| Formula | Space group | Method | Magnetic moment [μB per atom] |
|---|---|---|---|
| Br2MoO2 | Cm | r²SCAN | 0.00 |